DFT results

* MnTc4V3 (Im-3m, #229), (100)-oriented surface: r2SCAN+rVV10 specific surface energy 3.4 J/m^2
* AuMg3 (P63/mmc, #194), (10-11)-oriented surface, terminated by Mg over 2 Mg: r²SCAN specific surface energy 1.0 J/m^2
* C3Cr2V2 (C2/m, #12), (001)-oriented surface: r²SCAN specific surface energy 2.1 J/m^2
* CuInSe4Zn2 (I-42m, #121), (101)-oriented surface: r²SCAN specific surface energy 0.5 J/m^2